Calculated properties

Calculations on BRbS3 [P21/c] with r2SCAN meta-GGA yield a position of the strongest infrared absorption band of 610 cm^-1, an intensity of the strongest IR band of 411 km/mol, a total IR intensity of 928 km/mol and a highest infrared-active longitudinal optical mode frequency of 751 cm^-1.

With r2SCAN meta-GGA, we obtain for Ba3B6O11F2 [P21] a position of the strongest infrared absorption band of 934 cm^-1, an intensity of the strongest IR band of 1437 km/mol, a total IR intensity of 17935 km/mol and a highest infrared-active longitudinal optical mode frequency of 1411 cm^-1.

With r2SCAN meta-GGA, we obtain for GeHfNi [F-43m] a position of the strongest infrared absorption band of 246 cm^-1, an intensity of the strongest IR band of 735 km/mol, a total IR intensity of 769 km/mol and a highest infrared-active longitudinal optical mode frequency of 274 cm^-1.

Calculations on DyO4Ta [C2/c] with r2SCAN meta-GGA yield a position of the strongest infrared absorption band of 550 cm^-1, an intensity of the strongest IR band of 1278 km/mol, a total IR intensity of 5820 km/mol and a highest infrared-active longitudinal optical mode frequency of 834 cm^-1.

With r²SCAN+U and HSE06, we obtain for CoCu3F8 [P1] a position of the strongest infrared absorption band of 601 cm^-1, an intensity of the strongest IR band of 257 km/mol, a total IR intensity of 2742 km/mol and a highest infrared-active longitudinal optical mode frequency of 651 cm^-1.

With r2SCAN meta-GGA, we obtain for Ba3O6RhSc [R-3c] a position of the strongest infrared absorption band of 517 cm^-1, an intensity of the strongest IR band of 1886 km/mol, a total IR intensity of 7618 km/mol and a highest infrared-active longitudinal optical mode frequency of 597 cm^-1.

Calculations on β-NaFeO2-type CdGeN2 with r2SCAN meta-GGA yield a position of the strongest infrared absorption band of 564 cm^-1, an intensity of the strongest IR band of 746 km/mol, a total IR intensity of 3841 km/mol and a highest infrared-active longitudinal optical mode frequency of 827 cm^-1.

Calculations on CKO5Pu [P63/mmc] with r²SCAN and HSE06 yield a position of the strongest infrared absorption band of 1480 cm^-1, an intensity of the strongest IR band of 2259 km/mol, a total IR intensity of 4131 km/mol and a highest infrared-active longitudinal optical mode frequency of 1543 cm^-1.

With r²SCAN+rVV10 and r²SCAN, we obtain for Ga2STe2 [Imm2] a position of the strongest infrared absorption band of 372 cm^-1, an intensity of the strongest IR band of 527 km/mol, a total IR intensity of 1259 km/mol and a highest infrared-active longitudinal optical mode frequency of 403 cm^-1.

Calculations on Al2S2Se2Zn [C2] with r2SCAN meta-GGA yield a position of the strongest infrared absorption band of 417 cm^-1, an intensity of the strongest IR band of 610 km/mol, a total IR intensity of 2562 km/mol and a highest infrared-active longitudinal optical mode frequency of 470 cm^-1.

Calculations on C12H24CaCl2N6O7 [C2] with r²SCAN+rVV10 and r²SCAN yield a position of the strongest infrared absorption band of 2662 cm^-1, an intensity of the strongest IR band of 3342 km/mol, a total IR intensity of 25483 km/mol and a highest infrared-active longitudinal optical mode frequency of 3691 cm^-1.

With r2SCAN meta-GGA, we obtain for AcClO [P4/nmm] a position of the strongest infrared absorption band of 294 cm^-1, an intensity of the strongest IR band of 1054 km/mol, a total IR intensity of 1650 km/mol and a highest infrared-active longitudinal optical mode frequency of 512 cm^-1.

With r2SCAN meta-GGA, we obtain for Mg3MoO6 [R-3] a position of the strongest infrared absorption band of 598 cm^-1, an intensity of the strongest IR band of 2537 km/mol, a total IR intensity of 11055 km/mol and a highest infrared-active longitudinal optical mode frequency of 814 cm^-1.

With r2SCAN meta-GGA, we obtain for BaCN2 [R-3m] a position of the strongest infrared absorption band of 2002 cm^-1, an intensity of the strongest IR band of 3940 km/mol, a total IR intensity of 4706 km/mol and a highest infrared-active longitudinal optical mode frequency of 2149 cm^-1.

Calculations on SrMn2CrF8 [Cmmm] with r²SCAN+U and HSE06 yield a position of the strongest infrared absorption band of 427 cm^-1, an intensity of the strongest IR band of 554 km/mol, a total IR intensity of 2864 km/mol and a highest infrared-active longitudinal optical mode frequency of 529 cm^-1.

With r²SCAN+rVV10 and r²SCAN, we obtain for CuK2NbSe4 [Fddd] a position of the strongest infrared absorption band of 324 cm^-1, an intensity of the strongest IR band of 334 km/mol, a total IR intensity of 816 km/mol and a highest infrared-active longitudinal optical mode frequency of 342 cm^-1.

Calculations on Cl2Eu2O3Si [I4/m] with r²SCAN and HSE06 yield a position of the strongest infrared absorption band of 1007 cm^-1, an intensity of the strongest IR band of 957 km/mol, a total IR intensity of 4082 km/mol and a highest infrared-active longitudinal optical mode frequency of 1064 cm^-1.

Calculations on sanmartinite (O4WZn) with r2SCAN meta-GGA yield a position of the strongest infrared absorption band of 547 cm^-1, an intensity of the strongest IR band of 1493 km/mol, a total IR intensity of 5941 km/mol and a highest infrared-active longitudinal optical mode frequency of 897 cm^-1.

With r²SCAN+U and HSE06, we obtain for CaF6VZn [P-31c] a position of the strongest infrared absorption band of 374 cm^-1, an intensity of the strongest IR band of 701 km/mol, a total IR intensity of 2117 km/mol and a highest infrared-active longitudinal optical mode frequency of 520 cm^-1.

With r²SCAN+rVV10 and HSE06, we obtain for CrPS2Se2 [C2/m] a position of the strongest infrared absorption band of 422 cm^-1, an intensity of the strongest IR band of 557 km/mol, a total IR intensity of 1586 km/mol and a highest infrared-active longitudinal optical mode frequency of 600 cm^-1.

Calculations on Hg5O4Br2 [Ibam] with r2SCAN meta-GGA yield a position of the strongest infrared absorption band of 571 cm^-1, an intensity of the strongest IR band of 1006 km/mol, a total IR intensity of 3865 km/mol and a highest infrared-active longitudinal optical mode frequency of 607 cm^-1.

Calculations on La3O6Rh [R-3] with r2SCAN meta-GGA yield a position of the strongest infrared absorption band of 339 cm^-1, an intensity of the strongest IR band of 2097 km/mol, a total IR intensity of 8430 km/mol and a highest infrared-active longitudinal optical mode frequency of 576 cm^-1.

Calculations on KGaS2 [C2/c] with r2SCAN meta-GGA yield a position of the strongest infrared absorption band of 310 cm^-1, an intensity of the strongest IR band of 210 km/mol, a total IR intensity of 1021 km/mol and a highest infrared-active longitudinal optical mode frequency of 397 cm^-1.

Calculations on MgN6Si2Sr4 [Fddd] with r2SCAN meta-GGA yield a position of the strongest infrared absorption band of 843 cm^-1, an intensity of the strongest IR band of 2457 km/mol, a total IR intensity of 12373 km/mol and a highest infrared-active longitudinal optical mode frequency of 927 cm^-1.

Calculations on Al2BaO8Si2 [P-3] with r2SCAN meta-GGA yield a position of the strongest infrared absorption band of 928 cm^-1, an intensity of the strongest IR band of 3559 km/mol, a total IR intensity of 8628 km/mol and a highest infrared-active longitudinal optical mode frequency of 1264 cm^-1.

With r²SCAN+U and HSE06, we obtain for MnO24P6Ti4 [R-3] a position of the strongest infrared absorption band of 948 cm^-1, an intensity of the strongest IR band of 12249 km/mol, a total IR intensity of 53568 km/mol and a highest infrared-active longitudinal optical mode frequency of 1283 cm^-1.

Calculations on ZnRhF5 [C2/c] with r2SCAN meta-GGA yield a position of the strongest infrared absorption band of 574 cm^-1, an intensity of the strongest IR band of 578 km/mol, a total IR intensity of 1861 km/mol and a highest infrared-active longitudinal optical mode frequency of 676 cm^-1.

Calculations on BrSe2Tl5 [I4/mcm] with r²SCAN+rVV10 and r²SCAN yield a position of the strongest infrared absorption band of 60 cm^-1, an intensity of the strongest IR band of 437 km/mol, a total IR intensity of 1750 km/mol and a highest infrared-active longitudinal optical mode frequency of 134 cm^-1.

Calculations on As4Ga4HgSe [R3m] with r²SCAN+rVV10 and r²SCAN yield a position of the strongest infrared absorption band of 263 cm^-1, an intensity of the strongest IR band of 1033 km/mol, a total IR intensity of 1959 km/mol and a highest infrared-active longitudinal optical mode frequency of 283 cm^-1.

With r²SCAN+rVV10 and r²SCAN, we obtain for O4SSn [P-1] a position of the strongest infrared absorption band of 1139 cm^-1, an intensity of the strongest IR band of 1532 km/mol, a total IR intensity of 5582 km/mol and a highest infrared-active longitudinal optical mode frequency of 1252 cm^-1.

Calculations on AsO2 [Pnma] with r²SCAN+rVV10 and r²SCAN yield a position of the strongest infrared absorption band of 736 cm^-1, an intensity of the strongest IR band of 592 km/mol, a total IR intensity of 2112 km/mol and a highest infrared-active longitudinal optical mode frequency of 967 cm^-1.

With r²SCAN+U and HSE06, we obtain for Ga4MgNiO8 [R3m] a position of the strongest infrared absorption band of 377 cm^-1, an intensity of the strongest IR band of 3271 km/mol, a total IR intensity of 8531 km/mol and a highest infrared-active longitudinal optical mode frequency of 720 cm^-1.